4H-SiC, pair made of a Mg substitutional on Si and a C-on-Si antisite defect (MgSi–CSi) by HSE → association energy for C$_{\mathrm{Si}}$ (q = 0) + Mg$_{\mathrm{Si}}$ (q = +1) -> (C$_{\mathrm{Si}}$–Mg$_{\mathrm{Si}}$) (q = +1) (positive means attraction) 0.46 eV, association energy for C$_{\mathrm{Si}}$ (q = 0) + Mg$_{\mathrm{Si}}$ (q = 0) -> (C$_{\mathrm{Si}}$–Mg$_{\mathrm{Si}}$) (q = 0) (positive means attraction) 0.46 eV, association energy for C$_{\mathrm{Si}}$ (q = 0) + Mg$_{\mathrm{Si}}$ (q = -1) -> (C$_{\mathrm{Si}}$–Mg$_{\mathrm{Si}}$) (q = -1) (positive means attraction) 0.45 eV, association energy for C$_{\mathrm{Si}}$ (q = 0) + Mg$_{\mathrm{Si}}$ (q = -2) -> (C$_{\mathrm{Si}}$–Mg$_{\mathrm{Si}}$) (q = -2) (positive means attraction) 0.07 eV
cubic Sc$_{2}$O$_{3}$ [Ia$\bar{3}$, No. 206], pair made of a H interstitial defect and a N substitutional on O (H$_{\mathrm{i}}$–N$_{\mathrm{O}}$) by r²SCAN (remark: N_O–H_i(+5) may not be converged) → association energy for N$_{\mathrm{O}}$ (q = +4) + H$_{\mathrm{i}}$ (q = +1) -> (N$_{\mathrm{O}}$–H$_{\mathrm{i}}$) (q = +5) (positive means attraction) -0.71 eV
ZrHfO$_{4}$ [Pc, No. 7], pair made of an Y substitutional on Zr and a Ga substitutional on Hf (YZr–GaHf), an ordered alloy by PBE0 (remark: the host may rearrange around Ga_Hf–Y_Zr(+1); the host may rearrange around Ga_Hf(+1)) → association energy for Ga$_{\mathrm{Hf}}$ (q = +1) + Y$_{\mathrm{Zr}}$ (q = 0) -> (Ga$_{\mathrm{Hf}}$–Y$_{\mathrm{Zr}}$) (q = +1) (positive means attraction) 1.22 eV
m-ZrO$_{2}$, pair made of a Sr substitutional on Zr and a Ge substitutional on Zr (SrZr–GeZr) by HSE (remark: the host may rearrange around Ge_Zr–Sr_Zr(0); the host may rearrange around Sr_Zr(0)) → association energy for Ge$_{\mathrm{Zr}}$ (q = 0) + Sr$_{\mathrm{Zr}}$ (q = 0) -> (Ge$_{\mathrm{Zr}}$–Sr$_{\mathrm{Zr}}$) (q = 0) (positive means attraction) 1.21 eV
α-GaN, pair made of a Mn substitutional on Ga and a Li substitutional on Ga (MnGa–LiGa) by HSE → association energy for p-type limit, E$_{F}$ = E$_{v}$ (positive means attraction) 0.76 eV, association energy for E$_{F}$ = E$_{v}$ + E$_{g}$/2 (positive means attraction) 0.61 eV, association energy for n-type limit, E$_{F}$ = E$_{c}$ (positive means attraction) -0.95 eV, association energy for neutral pair from neutral constituents (positive means attraction) 1.69 eV
zinc-blende GaP [F$\bar{4}$3m, No. 216], pair made of a missing P atom and a S substitutional on P (VP–SP) by HSE (remark: S_P–v_P can rearrange into a lower defect; v_P can rearrange into a lower defect) → association energy for S$_{\mathrm{P}}$ (q = +1) + v$_{\mathrm{P}}$ (q = +1) -> (S$_{\mathrm{P}}$–v$_{\mathrm{P}}$) (q = +2) (positive means attraction) -0.13 eV
CuAu-type GaInAs$_{2}$, pair made of a Si substitutional on Ga and a Be substitutional on Ga (SiGa–BeGa), an ordered alloy by HSE (remark: Be_Ga–Si_Ga(0) can rearrange into a lower defect) → association energy for p-type limit, E$_{F}$ = E$_{v}$ (positive means attraction) 0.25 eV, association energy for E$_{F}$ = E$_{v}$ + E$_{g}$/2 (positive means attraction) 0.25 eV, association energy for n-type limit, E$_{F}$ = E$_{c}$ (positive means attraction) 0.25 eV, association energy for neutral pair from neutral constituents (positive means attraction) 0.88 eV
alpha-quartz GeO2 [P3121], vacancy of O next to interstitial H by HSE → association energy for E$_{F}$ = E$_{v}$ + E$_{g}$/2 (positive means attraction) 0.25 eV, association energy for neutral pair from neutral constituents (positive means attraction) 0.59 eV
beta-Ga$_{2}$O$_{3}$, pair made of a Mg substitutional on Ga and a Be substitutional on Ga (MgGa–BeGa) by PBE0 → association energy for Be$_{\mathrm{Ga}}$ (q = 0) + Mg$_{\mathrm{Ga}}$ (q = 0) -> (Be$_{\mathrm{Ga}}$–Mg$_{\mathrm{Ga}}$) (q = 0) (positive means attraction) 0.69 eV, association energy for Be$_{\mathrm{Ga}}$ (q = 0) + Mg$_{\mathrm{Ga}}$ (q = -1) -> (Be$_{\mathrm{Ga}}$–Mg$_{\mathrm{Ga}}$) (q = -1) (positive means attraction) 0.05 eV, association energy for Be$_{\mathrm{Ga}}$ (q = -1) + Mg$_{\mathrm{Ga}}$ (q = -1) -> (Be$_{\mathrm{Ga}}$–Mg$_{\mathrm{Ga}}$) (q = -2) (positive means attraction) -0.37 eV
orthorhombic HfO$_{2}$ [Pca2$_{1}$, No. 29], pair made of a Si substitutional on Hf and a Sc substitutional on Hf (SiHf–ScHf) by r²SCAN → association energy for Sc$_{\mathrm{Hf}}$ (q = -1) + Si$_{\mathrm{Hf}}$ (q = +1) -> (Sc$_{\mathrm{Hf}}$–Si$_{\mathrm{Hf}}$) (q = 0) (positive means attraction) 0.34 eV, association energy for Sc$_{\mathrm{Hf}}$ (q = -1) + Si$_{\mathrm{Hf}}$ (q = 0) -> (Sc$_{\mathrm{Hf}}$–Si$_{\mathrm{Hf}}$) (q = -1) (positive means attraction) 0.16 eV, association energy for Sc$_{\mathrm{Hf}}$ (q = -1) + Si$_{\mathrm{Hf}}$ (q = -1) -> (Sc$_{\mathrm{Hf}}$–Si$_{\mathrm{Hf}}$) (q = -2) (positive means attraction) 0.10 eV, association energy for Sc$_{\mathrm{Hf}}$ (q = -1) + Si$_{\mathrm{Hf}}$ (q = -2) -> (Sc$_{\mathrm{Hf}}$–Si$_{\mathrm{Hf}}$) (q = -3) (positive means attraction) -0.09 eV
h-BN [P63/mmc], B on N's site next to B on N's site by HSE → association energy for E$_{F}$ = E$_{v}$ + E$_{g}$/2 (positive means attraction) 3.16 eV, association energy for n-type limit, E$_{F}$ = E$_{c}$ (positive means attraction) -0.73 eV, association energy for neutral pair from neutral constituents (positive means attraction) 3.16 eV
β-Si3N4 [P63/m], Si on N's site next to Si on N's site by HSE → association energy for p-type limit, E$_{F}$ = E$_{v}$ (positive means attraction) -0.69 eV, association energy for E$_{F}$ = E$_{v}$ + E$_{g}$/2 (positive means attraction) 3.14 eV, association energy for neutral pair from neutral constituents (positive means attraction) 4.71 eV
zinc-blende GaSb [F$\bar{4}$3m, No. 216], pair made of a H interstitial defect and a missing Ga atom (H$_{\mathrm{i}}$–v$_{\mathrm{Ga}}$) by HSE (remark: the host may rearrange around H_i(-1)) → association energy for n-type limit, E$_{F}$ = E$_{c}$ (positive means attraction) 1.03 eV
zinc-blende SiGe [F-43m], P on Si's site next to P on Si's site, an ordered alloy by HSE (remark: P_Si–P_Si(+2) can rearrange into a lower defect; P_Si–P_Si can rearrange into a lower defect; P_Si(+1) can rearrange into a lower defect) → association energy for p-type limit, E$_{F}$ = E$_{v}$ (positive means attraction) -0.29 eV, association energy for E$_{F}$ = E$_{v}$ + E$_{g}$/2 (positive means attraction) -0.29 eV
cubic Y$_{2}$O$_{3}$ [Ia$\bar{3}$, No. 206], pair made of the O self-interstitial and a Si substitutional on Y (O$_{\mathrm{i}}$–Si$_{\mathrm{Y}}$) by r²SCAN (remark: the host may rearrange around Si_Y–O_i(+3)) → association energy for Si$_{\mathrm{Y}}$ (q = +2) + O$_{\mathrm{i}}$ (q = +1) -> (Si$_{\mathrm{Y}}$–O$_{\mathrm{i}}$) (q = +3) (positive means attraction) 0.35 eV
c-In$_{2}$O$_{3}$, pair made of a H interstitial defect and a C substitutional on O (H$_{\mathrm{i}}$–C$_{\mathrm{O}}$) by HSE (remark: the host may rearrange around C_O–H_i(+5); C_O–H_i(+5) may not be converged; C_O(+6) may not be converged) → association energy for E$_{F}$ = E$_{v}$ + E$_{g}$/2 (positive means attraction) -1.19 eV
cubic diamond (C), pair made of a substitutional Mg dopant and a substitutional Al dopant (MgC–AlC) by HSE → association energy for Al$_{\mathrm{C}}$ (q = 0) + Mg$_{\mathrm{C}}$ (q = +1) -> (Al$_{\mathrm{C}}$–Mg$_{\mathrm{C}}$) (q = +1) (positive means attraction) 3.92 eV, association energy for Al$_{\mathrm{C}}$ (q = -1) + Mg$_{\mathrm{C}}$ (q = +1) -> (Al$_{\mathrm{C}}$–Mg$_{\mathrm{C}}$) (q = 0) (positive means attraction) 3.97 eV, association energy for Al$_{\mathrm{C}}$ (q = -1) + Mg$_{\mathrm{C}}$ (q = 0) -> (Al$_{\mathrm{C}}$–Mg$_{\mathrm{C}}$) (q = -1) (positive means attraction) 3.81 eV
hexagonal La$_{2}$O$_{3}$, pair made of a missing La atom and a Si substitutional on La (VLa–SiLa) by r²SCAN (remark: the host may rearrange around Si_La–v_La(-4); Si_La–v_La(-4) may not be converged; Si_La–v_La can rearrange into a lower defect) → association energy for Si$_{\mathrm{La}}$ (q = -1) + v$_{\mathrm{La}}$ (q = -3) -> (Si$_{\mathrm{La}}$–v$_{\mathrm{La}}$) (q = -4) (positive means attraction) 0.20 eV
monoclinic ZnGaInO$_{4}$ [P2/m, No. 10], pair made of a missing O atom and a Ga-on-Zn antisite defect (VO–GaZn), an ordered alloy by HSE → association energy for Ga$_{\mathrm{Zn}}$ (q = +1) + v$_{\mathrm{O}}$ (q = +2) -> (Ga$_{\mathrm{Zn}}$–v$_{\mathrm{O}}$) (q = +3) (positive means attraction) -0.92 eV, association energy for Ga$_{\mathrm{Zn}}$ (q = +1) + v$_{\mathrm{O}}$ (q = 0) -> (Ga$_{\mathrm{Zn}}$–v$_{\mathrm{O}}$) (q = +1) (positive means attraction) -0.24 eV
Si2N2O [Cmc21], C on N's site next to P on Si's site by HSE → association energy for p-type limit, E$_{F}$ = E$_{v}$ (positive means attraction) 0.32 eV, association energy for E$_{F}$ = E$_{v}$ + E$_{g}$/2 (positive means attraction) 1.72 eV, association energy for neutral pair from neutral constituents (positive means attraction) 4.43 eV
corundum (Al$_{2}$O$_{3}$), pair made of a Cl substitutional on O and a C substitutional on Al (ClO–CAl) by r²SCAN (remark: a lower state of C_Al–Cl_O(+3) may be missing; C_Al–Cl_O can rearrange into a lower defect) → association energy for C$_{\mathrm{Al}}$ (q = +2) + Cl$_{\mathrm{O}}$ (q = +1) -> (C$_{\mathrm{Al}}$–Cl$_{\mathrm{O}}$) (q = +3) (positive means attraction) 0.75 eV
diamond cubic Si, pair made of a Cl interstitial defect and a substitutional S dopant (Cl$_{\mathrm{i}}$–S$_{\mathrm{Si}}$) by r²SCAN → association energy for S$_{\mathrm{Si}}$ (q = 0) + Cl$_{\mathrm{i}}$ (q = +1) -> (S$_{\mathrm{Si}}$–Cl$_{\mathrm{i}}$) (q = +1) (positive means attraction) 1.81 eV
diamond-cubic Ge [Fd-3m], P on Ge's site next to interstitial H by HSE → association energy for p-type limit, E$_{F}$ = E$_{v}$ (positive means attraction) -0.07 eV, association energy for E$_{F}$ = E$_{v}$ + E$_{g}$/2 (positive means attraction) 0.68 eV, association energy for n-type limit, E$_{F}$ = E$_{c}$ (positive means attraction) 0.82 eV, association energy for neutral pair from neutral constituents (positive means attraction) 1.34 eV
low quartz (SiO$_{2}$), pair made of a S substitutional on O and a Mg substitutional on Si (SO–MgSi) by HSE → association energy for E$_{F}$ = E$_{v}$ + E$_{g}$/2 (positive means attraction) 1.38 eV, association energy for n-type limit, E$_{F}$ = E$_{c}$ (positive means attraction) 0.71 eV
2H-AlN, pair made of a Ga substitutional on Al and a C substitutional on N (GaAl–CN) by r²SCAN → association energy for C$_{\mathrm{N}}$ (q = +1) + Ga$_{\mathrm{Al}}$ (q = 0) -> (C$_{\mathrm{N}}$–Ga$_{\mathrm{Al}}$) (q = +1) (positive means attraction) 0.27 eV, association energy for C$_{\mathrm{N}}$ (q = 0) + Ga$_{\mathrm{Al}}$ (q = 0) -> (C$_{\mathrm{N}}$–Ga$_{\mathrm{Al}}$) (q = 0) (positive means attraction) 0.25 eV, association energy for C$_{\mathrm{N}}$ (q = -1) + Ga$_{\mathrm{Al}}$ (q = 0) -> (C$_{\mathrm{N}}$–Ga$_{\mathrm{Al}}$) (q = -1) (positive means attraction) 0.28 eV
tetragonal SnO, pair made of a Na substitutional on Sn and a Ga substitutional on Sn (NaSn–GaSn) by r²SCAN → association energy for Ga$_{\mathrm{Sn}}$ (q = -1) + Na$_{\mathrm{Sn}}$ (q = -1) -> (Ga$_{\mathrm{Sn}}$–Na$_{\mathrm{Sn}}$) (q = -2) (positive means attraction) -0.09 eV
B4 ZnO, pair made of a missing O atom and an Ag substitutional on Zn (VO–AgZn) by PBE0 → association energy for Ag$_{\mathrm{Zn}}$ (q = 0) + v$_{\mathrm{O}}$ (q = +2) -> (Ag$_{\mathrm{Zn}}$–v$_{\mathrm{O}}$) (q = +2) (positive means attraction) 0.85 eV, association energy for Ag$_{\mathrm{Zn}}$ (q = -1) + v$_{\mathrm{O}}$ (q = +2) -> (Ag$_{\mathrm{Zn}}$–v$_{\mathrm{O}}$) (q = +1) (positive means attraction) 1.75 eV, association energy for Ag$_{\mathrm{Zn}}$ (q = -1) + v$_{\mathrm{O}}$ (q = 0) -> (Ag$_{\mathrm{Zn}}$–v$_{\mathrm{O}}$) (q = -1) (positive means attraction) 1.72 eV
cubic Cu$_{2}$O [Pn$\bar{3}$m, No. 224], pair made of a N substitutional on O and a Mg substitutional on Cu (NO–MgCu) by HSE (remark: Mg_Cu–N_O(+1) has rearranged away from the named sites) → association energy for Mg$_{\mathrm{Cu}}$ (q = +1) + N$_{\mathrm{O}}$ (q = 0) -> (Mg$_{\mathrm{Cu}}$–N$_{\mathrm{O}}$) (q = +1) (positive means attraction) 0.54 eV
ZB GaAs, pair made of a missing Ga atom and an As-on-Ga antisite defect (VGa–AsGa) by r²SCAN (remark: As_Ga–v_Ga can rearrange into a lower defect; v_Ga can rearrange into a lower defect) → association energy for As$_{\mathrm{Ga}}$ (q = +2) + v$_{\mathrm{Ga}}$ (q = -2) -> (As$_{\mathrm{Ga}}$–v$_{\mathrm{Ga}}$) (q = 0) (positive means attraction) 1.38 eV, association energy for As$_{\mathrm{Ga}}$ (q = +1) + v$_{\mathrm{Ga}}$ (q = -2) -> (As$_{\mathrm{Ga}}$–v$_{\mathrm{Ga}}$) (q = -1) (positive means attraction) 1.41 eV, association energy for As$_{\mathrm{Ga}}$ (q = +1) + v$_{\mathrm{Ga}}$ (q = -3) -> (As$_{\mathrm{Ga}}$–v$_{\mathrm{Ga}}$) (q = -2) (positive means attraction) 0.99 eV